First-principles data

We ran rVV10 on triclinic C8H10N2O6 in No. 1 (remark: doubtful: the cell isn't fully relaxed) and found that its unit cell volume is 235.2 Å³ and its number of atoms in the cell is 26.
When rhombohedral Cu4Ru in No. 166 is calculated with PBEsol, the unit cell volume (hexagonal axes, 15 atoms) is 178.6 Å³ and the volume per atom is 11.90 Å³.
We ran r2SCAN+D3(BJ)-ATM on tetragonal Mo2W2TiTa in No. 139 and found that its unit cell volume is 381.4 Å³ and its number of atoms in the cell is 24.
When cubic Pd3CdO4 in No. 223 is calculated with r2SCAN, the unit cell volume is 190.9 Å³ and the number of atoms in the cell is 16.
We ran r2SCAN on BaMg3O4 in Aem2 and found that its unit cell volume (160 atoms) is 2016 Å³ and its volume per atom is 12.60 Å³.
We ran r2SCAN on Ta2PdNi3Al2 in P3m1 and found that its unit cell volume (8 atoms) is 112.1 Å³ and its volume per atom is 14.01 Å³.
We ran PBE+U on orthorhombic VTaO5 in No. 63 and found that its unit cell volume (28 atoms) is 456.4 Å³.
We ran r2SCAN on hexagonal ScTe in No. 194 and found that its unit cell volume is 203.1 Å³ and its number of formula units Z is 4.
We ran SevenNet-0 (machine-learned potential) on orthorhombic Nb2CaBaO6 in No. 38 and found that its unit cell volume is 278.2 Å³, its number of atoms in the cell is 20 and its volume per atom is 13.91 Å³.
When β-tin Si in I41/amd is calculated with PW91, the unit cell volume is 61.84 Å³ and the number of atoms in the cell is 4.
When ErCuSb2 in P4/nmm is calculated with r2SCAN+rVV10, the unit cell volume (Z = 2) is 175.8 Å³.
We ran PET-OMAD-S (machine-learned potential) on rhombohedral CdCaO2 in No. 166 and found that its unit cell volume (hexagonal axes, 12 atoms) is 158.0 Å³.
When orthorhombic SiB2O5 in No. 20 is calculated with r2SCAN+rVV10, the unit cell volume is 733.4 Å³, the number of atoms in the cell is 64 and the volume per atom is 11.46 Å³.
When tetragonal TlTe in No. 140 is calculated with PET-OMAD-S (machine-learned potential), the unit cell volume (Z = 16) is 1003 Å³ and the volume per atom is 31.33 Å³.
We ran PET-OMAD-S (machine-learned potential) on MgCd3S4 in P-43m and found that its unit cell volume is 193.3 Å³ and its number of atoms in the cell is 8.
We ran PET-OMat-S (machine-learned potential) on rhombohedral B12AsP in No. 160 and found that its unit cell volume (hexagonal axes) is 379.5 Å³ and its number of formula units Z is 3.
We ran PBEsol on monoclinic Ni3PtGe4 in No. 6 and found that its unit cell volume is 111.4 Å³ and its number of atoms in the cell is 8.
We ran vdW-DF-C09 on orthorhombic HgPb2S3 in No. 71 and found that its unit cell volume is 292.5 Å³, its number of formula units Z is 2 and its volume per atom is 24.37 Å³.
We ran HISS on orthorhombic RhNiCa2 in No. 71 and found that its unit cell volume (8 atoms) is 157.8 Å³.
When monoclinic Al2Si2O7 in No. 15 is calculated with PBE0, the unit cell volume (44 atoms) is 464.2 Å³ and the volume per atom is 10.55 Å³.
We ran PBEsol on InGaPAs in Pmm2 and found that its unit cell volume is 191.4 Å³ and its number of formula units Z is 2.
When orthorhombic PbSi3Ge2Sn2 in No. 42 is calculated with PBEsol, the unit cell volume (32 atoms) is 837.2 Å³.
When FeSeS in P2/m is calculated with r2SCAN, the unit cell volume is 90.18 Å³ and the number of formula units Z is 2.
We ran SOGGA on cubic AlCa3O in No. 221 and found that its unit cell volume is 109.6 Å³ and its number of atoms in the cell is 5.